Calculated properties

C_O in Ag₂CdO₄ [I4₁/a, tetragonal] was studied in r2SCAN with HSE06 band edges, where its (+/0) charge transition level above the VBM equals 1.73 eV, its donor ionization energy (+/0) equals 0.43 eV, its acceptor ionization energy (0/−) equals 1.92 eV and its (0/−) charge transition level below the CBM equals 0.23 eV.
V_C in carborundum [P3m1, trigonal] (1c position, (x, y, z) = (2/3, 1/3, 0.95)) was studied in DD-RSH-CAM, where its (2+/+) charge transition level above the VBM equals 1.76 eV, its (2+/+) charge transition level below the CBM equals 1.10 eV, its (+/0) charge transition level above the VBM equals 1.90 eV and its donor ionization energy (+/0) equals 0.96 eV.
Within HSE06, Zrᵢ in Sr₂Zr₃O₈ [C2/m, monoclinic] is found to have a (4+/3+) charge transition level above the VBM of 3.92 eV, a (4+/3+) charge transition level below the CBM of 1.59 eV, a (+/0) charge transition level above the VBM of 4.86 eV, a donor ionization energy (+/0) of 0.64 eV, an acceptor ionization energy (0/−) of 5.20 eV and a (0/−) charge transition level below the CBM of 0.30 eV.
Within HSE06, Hg vacancy in Mg2HgZnSe4 [I-42m] is found to have a (2+/0) charge transition level above the VBM of 0.77 eV, a (2+/0) charge transition level below the CBM of 1.36 eV, an acceptor ionization energy (0/−) of 0.87 eV, a (0/−) charge transition level below the CBM of 1.27 eV, a (−/2−) charge transition level above the VBM of 0.97 eV and a (−/2−) charge transition level below the CBM of 1.17 eV.
C_O in rubidium niobate [P4mm, tetragonal] (Wyckoff site 2c, atomic coordinates 0.5, 0, 0.6) was studied in DD-RSH-CAM, where its (4+/3+) charge transition level above the VBM equals 3.00 eV, its (4+/3+) charge transition level below the CBM equals 1.61 eV, its (−/2−) charge transition level above the VBM equals 3.67 eV and its (−/2−) charge transition level below the CBM equals 0.94 eV.
Within DD-RSH-CAM, Sb on Sn's site in Mg2SnGeP4 [I-4] is found to have a (+/0) charge transition level above the VBM of 1.85 eV, a donor ionization energy (+/0) of 0.56 eV, an acceptor ionization energy (0/−) of 2.10 eV and a (0/−) charge transition level below the CBM of 0.31 eV.
Hᵢ in ordered In₀.₂₅Al₀.₇₅Sb [P4̄3m, cubic] was studied in r2SCAN+rVV10 with HSE06 band edges, where its (+/−) charge transition level above the VBM equals 0.54 eV and its (+/−) charge transition level below the CBM equals 0.96 eV.
Within HSE06, v_V in BaAg₂MgV₂O₈ [P3̄, trigonal] is found to have a (4−/5−) charge transition level above the VBM of 3.94 eV and a (4−/5−) charge transition level below the CBM of 0.49 eV.